formula; symmetry; theory; unit cell volume (hexagonal axes) [Å³]; number of formula units Z
In3Ga2P3Sb2; R3m; HSE06 hybrid DFT; 809.6; 3